{"formula": "TiNbN", "sg": "#156", "xc": "r2SCAN meta-GGA", "nearest neighbours (Ti–N) [Å]": 2.09, "nearest neighbours (Nb–N) [Å]": 2.19}
{"formula": "NdUBr6", "sg": "#38", "xc": "r2SCAN+rVV10", "nearest neighbours (Nd–Br) [Å]": 2.92, "nearest neighbours (U–Br) [Å]": 2.93}
{"formula": "Ba2Zn6GaAl", "sg": "C2/m", "xc": "r2SCAN meta-GGA", "nearest neighbours (Zn–Ga) [Å]": 2.56, "nearest neighbours (Zn–Zn) [Å]": 2.57, "nearest neighbours (Zn–Al) [Å]": 2.58, "nearest neighbours (Ba–Zn) [Å]": 3.35}
{"formula": "NaPbIn2Br6", "sg": "R3", "xc": "r2SCAN+rVV10", "nearest neighbours (In–Br) [Å]": 2.90, "nearest neighbours (Na–Br) [Å]": 2.92, "nearest neighbours (Pb–Br) [Å]": 3.00}